DFT results

With vdW-DF2, we obtain for IrPt [Pm-3m] a unit-cell volume (2 atoms) of 33.70 Å³ and a volume per atom of 16.85 Å³.

With rev-vdW-DF2, we obtain for HfPdSe4 [P2/m] a unit-cell volume (6 atoms) of 136.0 Å³ and a volume per atom of 22.67 Å³.

Calculations on NbPd3 [Pmmn] with MACE-MPA-0 (machine-learned potential) yield a unit-cell volume of 125.9 Å³, a number of atoms in the cell of 8 and a volume per atom of 15.74 Å³.

With MACE-MPA-0 (machine-learned potential), we obtain for LaAlSeS [Pm] a unit-cell volume (Z = 1) of 96.81 Å³ and a volume per atom of 24.20 Å³.

Calculations on Na6CdI8 [Fm-3m] with HSE06 hybrid DFT yield a unit-cell volume (Z = 4) of 2168 Å³.

Calculations on Pd5AuSb [P4/mmm] with MS-PBEl yield a unit-cell volume (Z = 1) of 117.6 Å³ and a volume per atom of 16.80 Å³.

Calculations on colquiriite LiCAF with r2SCAN+rVV10 yield a unit-cell volume (18 atoms) of 205.2 Å³.

With DFT-LDA, we obtain for Li4CdN2 [C2/m] a unit-cell volume (14 atoms) of 148.3 Å³.

With DFT (PBEsol), we obtain for SrCaB4C4 [I422] a unit-cell volume of 220.9 Å³, a number of formula units Z of 2 and a volume per atom of 11.05 Å³.

With DFT (PBEsol), we obtain for HgCd3S2Se2 [P3m1] a unit-cell volume of 213.3 Å³ and a number of formula units Z of 1.

With r2SCAN meta-GGA, we obtain for YAgSe2 [R3m] a unit-cell volume (hexagonal axes, Z = 3) of 320.3 Å³ and a volume per atom of 26.69 Å³.

Calculations on Hf3NiCo2 [P-3m1] with PET-OMat-S (machine-learned potential) yield a unit-cell volume (12 atoms) of 188.9 Å³.

Calculations on Cu4ZrTe4 [I-42m] with r2SCAN+SOC yield a unit-cell volume (Z = 2) of 447.2 Å³.

Calculations on Cs [Cmcm] with r2SCAN meta-GGA yield a unit-cell volume of 498.0 Å³ and a number of atoms in the cell of 4.

Calculations on CaLa3Si8 [P-4m2] with r2SCAN+rVV10 yield a unit-cell volume (12 atoms) of 257.0 Å³.

Calculations on Li3Ni4CrO8 [C2/m] with r2SCAN meta-GGA yield a unit-cell volume of 275.5 Å³, a number of atoms in the cell of 32 and a volume per atom of 8.610 Å³.